* amorphous La40O60 (at.%), Ge substitutional on La, mean over sites, Fermi level at the valence band's top, against Ge and double hcp La: r2SCAN (remark: the same calculation in HSE06 failed its lab check; a learned potential made the glass) formation energy (charge +1) 2.23 eV, formation energy (charge 0) 5.41 eV, formation energy (charge -1) 6.74 eV
* amorphous SiO2, interstitial Ni, mean over sites, Fermi level at the valence band's top, against fcc Ni: r2SCAN (remark: the same calculation in HSE06 failed its lab check; a learned potential made the glass) formation energy (charge +2) -1.53 eV, formation energy (charge +1) -0.45 eV, formation energy (charge 0) 3.20 eV
* amorphous In40O60 (at.%), Pd substitutional on In, EF = E_VBM, μ_Pd = E(fcc Pd), μ_In = E(tetragonal In), energies per atom, average over sites: r2SCAN (remark: the same calculation in HSE06 failed its lab check; a learned potential made the glass) formation energy (charge +1) 2.94 eV, formation energy (charge 0) 3.99 eV, formation energy (charge -1) 5.31 eV
* amorphous Hf33.33O66.67 (at.%), Yb substitutional on Hf, site-averaged, EF at VBM, μ from fcc Yb and hcp Hf: r2SCAN (remark: the same calculation in HSE06 failed its lab check; a learned potential made the glass) formation energy (charge -1) 3.66 eV, formation energy (charge -2) 7.07 eV